DFT results

| formula | space group | method | calculated band gap [eV] |
|---|---|---|---|
| NaYb2OsO6 | Pmn21 | HSE06 | 2.41 |